* KPtAs (space group P6₃/mcm, #193): r2SCAN cell volume (Z = 6) 458.8 Å³
* Sc16Ge11Se (space group P-4): r2SCAN unit cell volume (Z = 1) 561.1 Å³
* MgAgLa₄HgSn (space group Pmmm, #47): r2SCAN volume of the conventional unit cell 240.1 Å³, number of atoms in the cell 8
* O (space group P3₂21, #154): rev-vdW-DF2 volume of the unit cell 107.7 Å³, number of atoms in the cell 9
* KLiSe (space group P4/nmm, #129): PBEsol cell volume (Z = 2) 142.8 Å³
* BaSr₃I₄Br₄ (space group Pm, #6): PET-OMat-S (machine-learned potential) cell volume V 427.4 Å³, number of formula units Z 1
* PbSc₃N₂ (space group P6₃/mmc, #194): PBEsol volume of the unit cell (12 atoms) 180.0 Å³
* Na₄In₃RhSe₈ (space group R3̄m, #166): PET-OMat-S (machine-learned potential) conventional cell volume (hexagonal axes) 1153 Å³, number of formula units Z 3